PBEsol with spin–orbit coupling run on Ca2Ir3Zr (P63/mmc, no. 194) finished: temperature coefficient of resistivity at 300 K = 0.34 % per K, electrical resistivity at 77 K = 37 μΩ·cm, electrical resistivity ρ at 300 K of a 8 nm wire oriented along the most favourable of the three axes = 190 μΩ·cm, 300 K current-weighted mean free path of conduction electrons = 1.6 nm, Drude momentum relaxation time at 300 K = 4.1 fs, electronic heat conductivity λ_e at 300 K by the Wiedemann–Franz–Lorenz law = 4.2 W/m-K
r2SCAN run on CdLi2O4Ti (I-42m, no. 121) finished: volumetric mass density = 4.17 g/cm^3, energy relative to competing phases = 58 meV per atom, E_coh = 4.94 eV per atom
r²SCAN+rVV10 run on CsSe3Te (P21/c, no. 14) finished: m_e* (DOS) = 0.98 m_0, effective density of states in the conduction band at 300 K = 2.4e+19 per cm³, E_CB2 − E_CB1 = 0.19 eV, hole effective mass = 0.45 m_0, effective hole mass for density of states calculations = 0.61 m_0, effective valence band density of states (300 K) = 1.2e+19 per cm³
r2SCAN run on glassy Si0.71K0.29O1.57 (remark: a learned potential made the glass) finished: total dielectric constant (electronic + ionic) = 5.721
r2SCAN run on MoPt (Pmma), (001) surface, ending in Pt over Mo finished: half the trace of the surface stress tensor (tensile positive) = 1.6 N/m
r2SCAN run on ordered Ge0.875Si0.125 (P-4m2, no. 115) finished: minimum optical phonon frequency ω_min at the Γ point (imaginary modes negative) = 80.44 cm⁻¹
r²SCAN with spin–orbit coupling run on Na3Se6Sn2Ta (C2/m, no. 12) finished: valence-band spin-splitting energy = 0.00 meV, valence-band spin-splitting constant = 0.00 eV Å, spin-splitting energy ΔE (CB) = 0.00 meV, CB spin-splitting coefficient α = 0.00 eV Å
r²SCAN+U run on CuHo2O14S2Te2 (P-1, no. 2) finished: average on-site plus induced spin moment μ_s per Cu = 1 μ_B
r²SCAN with spin–orbit coupling run on V2ZnAl (P4/mmm) finished: MAE density = 0.35 MJ/m³, E_MAE = 0.061 meV per magnetic atom
r²SCAN with spin–orbit coupling run on CuInS4Sn thiospinel (Imma, no. 74), hole-type charge carriers (remark: The undoped crystal's own electrons and holes change the coefficient by 10 μV/K or more up to 10¹⁸ per cm³ at 600 K and up to 10¹⁹ at 900 K, and the second set's often at heavier doping and lower temperature too. Those values, of which some even have their sign reversed, hang on the gap, and on giving electrons and holes the same relaxation time. r2SCAN usually makes a gap too narrow. HSE06 gives these bands a gap of 1.32 eV) finished: thermopower at 900 K for a doping level of 1e+18 cm⁻³ = -215 μV K⁻¹, thermopower at 900 K for a doping level of 1e+19 cm⁻³ = 180 μV K⁻¹, thermopower at 900 K for a doping level of 1e+20 cm⁻³ = 405 μV K⁻¹, thermopower at 900 K for a doping level of 1e+21 cm⁻³ = 215 μV K⁻¹
r2SCAN run on KRh2In9 (P6/mmm) finished: average Bader volume per K atom = 23.4 Å³, average Bader volume per Rh atom = 20.6 Å³, average Bader volume per In atom = 25.6 Å³
HSE06 run on rutile O2Sn (P42/mnm, no. 136), Nb_Sn-N_O associate (remark: shallow levels aren't counted) finished: q_min (most negative stable charge) = 0 e